At the r²SCAN level, monoclinic Ru2Al9 in P21/c shows a permittivity at 633 nm (ε1) of 6.9 and a permittivity at 633 nm (ε2) of 21.

At the r²SCAN+rVV10 level, trigonal CsNaThBr6 in P-31c shows a mean Bader basin volume (Cs) of 40.6 Å³, a mean Bader basin volume (Na) of 9.5 Å³, a mean Bader basin volume (Th) of 21.4 Å³ and a mean Bader basin volume (Br) of 44.8 Å³.

At the HSE06, as a correction to r²SCAN+rVV10 level, monoclinic BiS2(001) in C2/m (remark: from the mean of two unlike faces) shows a surface ionisation energy by HSE06 of 5.24 eV and a surface electron affinity by HSE06 at the most stable face of 3.62 eV.

According to r²SCAN, monoclinic CaPr2B10O19 in C2 has a hole mass (at 24° from [101]) of 10 m_e and a hole mass (along b) of 12 m_e.

At the GGA-PBEsol level, orthorhombic In3AlP3As in Amm2 (ε_biax = +1.2% in the (010) plane) shows a volume of 25.1 Å³/atom.

At the GGA-PBEsol level, trigonal NaCaGa4P4 in P-3m1 shows a magnetic moment of 0.00 μB/atom.

According to rVV10, triclinic C48H20Cl4 in P-1 has a calculated band gap of 2.00 eV.

At the r²SCAN+U level, LaNp4O12 in P-1 shows an energy above hull of 62 meV/atom and a density of 7.21 g/cm³.

According to r²SCAN + spin-orbit coupling, tetragonal Mg2CdZnSe4 in I-42m has a r2SCAN gap with the coupling of 2.17 eV.

At the r²SCAN level, tetragonal Ti2Ir3Zn in P4/mmm shows a mean interband ε2 from 800 to 2500 nm of 22.

At the r²SCAN+D3(BJ) level, a nanosheet of Co2AsTe2 (2L, θ = 180°, Te atop Co) shows a density of states within about 0.2 eV of the Fermi level of 0.475 states/eV per atom and a binding energy of the two layers of 0.447 J/m².

At the r²SCAN+rVV10 level, monoclinic Na(NH3)I in P21/m shows a nearest neighbours (N–H) of 1.02 Å, a nearest neighbours (Na–N) of 2.39 Å and a nearest neighbours (H–I) of 2.91 Å.

According to r²SCAN+rVV10, the Pd7Se2 (10-1)/TiC (100) interface has a work of separation of 2.49 J/m², a shortest distance across of 2.03 Å and a contact potential of 0.396 eV.

According to r²SCAN, tetragonal CuNiS2 in I-42d has a formation energy of -0.36 eV/atom.

At the GGA-PBEsol level, La2Rh4GaAl3 in P-4m2 shows a density of 7.565 g/cm³, a mean distance to the nearest neighbour of 2.630 Å, a lattice constant a of 4.297 Å, a lattice constant c of 9.985 Å and a mean distance from the Rh site to its first shell of neighbours of 2.486 Å.

At the r²SCAN level, monoclinic LaPt2Ge2 in P21/m shows a mean Bader charge (La) of 1.66 e, a mean Bader charge (Pt) of -1.10 e and a mean Bader charge (Ge) of 0.27 e.